In8W7Se15S7 in P-3; r²SCAN; unit cell volume (74 atoms) 1917 Å³